* Ru2LaSrGe2 in No. 99: PET-OMAD-S (machine-learned potential) conventional cell volume 131.2 Å³, number of atoms in the cell 6
* Ga2AgAsSe2 in No. 119: r2SCAN conventional cell volume (Z = 2) 290.6 Å³
* AgLa2Si in No. 47: HSE06 unit cell volume 106.3 Å³, number of formula units Z 1, volume per atom 26.58 Å³
* CoPdB2 in Amm2: MACE-MPA-0 (machine-learned potential) unit cell volume 73.33 Å³, number of formula units Z 2, volume per atom 9.166 Å³
* Zr3GeO8 in No. 10: rigid-ion Morse (force field) cell volume 143.2 Å³, number of formula units Z 1
* Al8Pt3Ni in No. 221: r2SCAN+rVV10 unit cell volume (Z = 1) 198.0 Å³, volume per atom 16.50 Å³
* Li4(O2)F3 in R-3m: r2SCAN unit cell volume (hexagonal axes) 223.6 Å³, number of formula units Z 3
* TiNiF6 in No. 148: r2SCAN+U conventional cell volume (hexagonal axes, 24 atoms) 302.9 Å³